First-principles data

compound	space group	theory	conventional cell volume [Å³]	number of formula units Z
Al2NP	P3m1	r2SCAN	59.77	1